Simulation summary

rhombohedral Eu2PI (space group R-3m, rhombohedral) by r²SCAN+rVV10 -> bulk modulus 36 GPa
rhombohedral NiZr8As4Te8 (space group R3m, rhombohedral) by r²SCAN -> bulk modulus 32 GPa
trigonal Nb3TeI4Cl3 (space group P3m1, trigonal) by r²SCAN+rVV10 -> bulk modulus 24 GPa
monoclinic ordered CuIn0.5Ga0.5TeSe (space group C2, monoclinic) by r²SCAN+rVV10 -> bulk modulus 61 GPa